Computed values

At the r2SCAN+rVV10 level, cubic InV4Te8 (space group No. 216) shows a cell volume per atom of 27.4 Å3/atom.

According to r2SCAN, tetragonal PrNi2Sn2 (space group No. 139) has a cell volume per atom of 20.4 Å3/atom.